DFT results

orthorhombic Y3MgIr3Zn2 (space group Amm2) by DFT-r2SCAN -> N(E_F) with SOC 0.46 per eV per atom, E_coh (SOC) 4.71 eV per atom
orthorhombic CsNO3 (space group Pmmn), under biaxial strain of +1% in the (100) plane by HSE06+BSE -> E_b (lowest direct exciton) 4.128 eV
trigonal CsNaPuCl6 (space group P-31c) by r2SCAN+U -> atomic volume 37.0 A^3/atom
trigonal SrMoF6 (space group P312) by DFT-HSE06 -> largest sphere-integrated Mo moment magnitude 1.12 Bohr magnetons
diamond cubic Si, In(Si)–Ge(Si) center by DFT-HSE06 (remark: shallow levels aren't counted) -> q_min (most negative stable charge) -1 e
triclinic Ni6Pt2Sb (space group P-1) by DFT-r2SCAN -> local magnetic moment on Pt 0.26 Bohr magnetons
monoclinic AuAsTe4 (space group C2/m) by vdW-DF3-opt1 -> D(E) averaged from about 0.2 eV below to about 0.2 eV above E_F 0.499 states/eV per atom
monoclinic NaCe2TaO6 (space group P2_1/c) by r2SCAN+U -> E_f -3.43 eV per atom
AlBAs2 (space group R3m), at 20 GPa by DFT-r2SCAN -> volume change -14.57 %
hexagonal Hg3AsS4Cl (space group P6_3mc), free holes by r2SCAN + spin-orbit coupling -> maximum power factor per unit relaxation time (PF/τ) at 600 K 20 ×10¹⁰ W/(m K² s), maximum power factor per unit relaxation time (PF/τ) at 900 K 25 ×10¹⁰ W/(m K² s)
tetragonal Ba2PtZn3Ge4 (space group P-4m2) by DFT-r2SCAN -> reflectivity (450 nm) 55 %, reflectivity (550 nm) 49 %, reflectivity (633 nm) 46 %, reflectivity (650 nm) 46 %
HfTaC2 (space group R-3m), -1% biaxial strain in the (10-10) plane by DFT-r2SCAN -> atomic volume 11.5 A^3/atom
C15 GdIr2, Zr(Gd), 1 out of 8 by DFT-HSE06 -> D(E) averaged from about 0.4 eV below to about 0.4 eV above E_F 0.525 states/eV per atom, electron spin polarization in an energy window around E_F 8.41 %, total spin moment m_s of the cell 49.6 Bohr magnetons, highest spin moment of any atom 7.161 Bohr magnetons
monoclinic C6H6O2S (space group P2_1/c) by r2SCAN+rVV10 -> number of electrons in occupied 3p states per S atom 4.4, occupied S 3p band center relative to the valence band maximum -1.37 eV
monoclinic HfSnS4 (space group P2_1/m), 2D form, thickness of 2 layers by DFT (LDA) -> surface electron affinity (EA) 5.55 eV
orthorhombic Hf2TiNi3 (space group Pmmn) by DFT-r2SCAN -> atomic volume 15.2 A^3/atom
cubic YScZn4 (space group F-43m) by DFT-r2SCAN -> mean Bader atomic volume of yttrium 16.4 Å^3, mean Bader atomic volume of scandium 13.1 Å^3, mean Bader atomic volume of zinc 19.2 Å^3
orthorhombic TiTa14Ru (space group Cmmm) by DFT-r2SCAN -> net magnetic moment μ 0.06 Bohr magnetons per atom
monoclinic BiBO3 (space group P2_1/c) by r2SCANh -> net magnetic moment μ 0.00 Bohr magnetons per atom
orthorhombic HfAl5 (space group Cmmm), [001] axis strained by +2%, remaining dimensions unchanged by DFT-r2SCAN -> lowest ω_opt(Γ) (< 0 if imaginary) 156.1 cm^-1
Ga4AlAs2Bi3 (space group Imm2), on the lattice of Ga4AlAs2Sb3 by DFT-PBEsol -> computed energy band gap 0.00 eV
trigonal VTi2Si2C5 (space group P3m1), under biaxial strain of +1.5% in the (11-20) plane by AM05 -> D(E) averaged from about 0.2 eV below to about 0.2 eV above E_F 0.523 states/eV per atom, electron spin polarization in an energy window around E_F 16.75 %, highest spin moment of any atom 0.252 Bohr magnetons
triclinic C20H20AsF6O4S12 (space group P-1) by r2SCAN+rVV10 -> volume-normalised absorption cross-section of a small spherical particle in water over 400–700 nm 3.1 μm²/μm³, volume-normalised absorption cross-section of a small spherical particle in water over 700–1350 nm 1.0 μm²/μm³
Ta4NiB (space group P4/nbm), (100) surface, no spin by DFT-r2SCAN -> work function φ 4.11 eV
tetragonal C16H8O10Sc2 (space group I4_122) by r2SCAN+rVV10 shifted to the HSE06 gap -> zero-frequency electronic refractive index 1.48, ε_inf 2.20, index of refraction n for 589 nm light 1.52, optical anisotropy Δn in the long-wavelength limit 0.144, birefringence at 589 nm 0.164, ν_d 17
hexagonal Cu5Si (space group P-62m), -3% [11-20] uniaxial strain by optB88-vdW -> D(E) averaged from about 0.2 eV below to about 0.2 eV above E_F 0.294 states/eV per atom, elastic strain energy 2.593 meV/atom, uniaxial stress σ (positive in tension) -2.134 GPa
hexagonal NaAlAsH (space group P6_3mc), at 9 GPa by rSCAN -> computed energy band gap 2.24 eV
Sr3Ge2B6O16 (space group P-1), at 600 K by DFT-r2SCAN -> κ_ph 2.0 W m⁻¹ K⁻¹, isotopically pure lattice thermal conductivity 2.0 W m⁻¹ K⁻¹, lattice thermal conductivity κ_L for 100 nm grains 1.8 W m⁻¹ K⁻¹, thermal diffusivity due to phonons 0.64 mm²/s, heat capacity at constant volume (C_v) 3.18 MJ/(m³ K), C_v-weighted anharmonic phonon linewidth as % of frequency 3.5
tetragonal ScInGa2N4 (space group I-4), at the lattice parameters of YInGa2N4 by DFT-r2SCAN -> lowest ω_opt(Γ) (< 0 if imaginary) 156.3 cm^-1, direction-averaged optical dielectric constant 6.368, directionally averaged long-wavelength refractive index 2.523, n_e − n_o -0.050
tetragonal Cd2TeSe (space group I-42d), Se(Te), at the allowed chemical potentials that minimize its formation energy by r2SCAN+rVV10 with HSE06 band edges -> energy of formation for net charge 0 with the electron chemical potential at the VBM 0.02 eV
trigonal Nb3Mn8Fe (space group P3m1) by DFT-r2SCAN -> DOS(E_F) 0.65 per eV per atom
FeAs2(101)/PbZrO3(001) interface by r2SCAN+rVV10 -> work of separation 1.17 J m-2, shortest distance across the interface 1.93 Å, interface dipole potential 1.39 eV